DFT results

Formula & Symmetry & Theory & Result \\
\hline
Ti2CN & R-3m & r2SCAN+D3(BJ)-ATM & volume of the conventional unit cell (hexagonal axes, Z = 3) 116.7 Å³ \\
Ag4K2Se3 & C2/m & r2SCAN+rVV10 & volume of the conventional unit cell (Z = 4) 878.0 Å³ \\
BaY2TiO6 & P42/n & r2SCAN & volume of the conventional unit cell 543.2 Å³; number of formula units Z 4; volume per atom 13.58 Å³ \\
HgCu2GeSe2S2 & Fmm2 & r2SCAN & volume of the conventional unit cell 688.3 Å³; number of atoms in the cell 32; volume per atom 21.51 Å³ \\
Ga3BAs2Sb2 & Pmm2 & PET-OMAD-S (machine-learned potential) & volume of the conventional unit cell (8 atoms) 182.1 Å³ \\
LaSrTe2 & R-3m & PBEsol & volume of the conventional unit cell (hexagonal axes, Z = 3) 407.0 Å³ \\
cobalt monogermanide & Pnma & LDA & volume of the conventional unit cell (Z = 4) 99.93 Å³ \\
Cd2ScLaLi2Sb4 & P-3m1 & PBEsol & volume of the conventional unit cell 260.0 Å³; number of atoms in the cell 10; volume per atom 26.00 Å³ \\